First-principles data

When C1 Ga4 O4 (space group I4̄) is calculated with SevenNet-l3i5 (machine-learned potential), the unit-cell volume (Z = 2) is 242.4 Å³.

When Ag1 Lu1 Se2 (space group I4₁md) is calculated with r2SCAN+rVV10, the unit cell volume is 371.7 Å³ and the number of atoms in the cell is 16.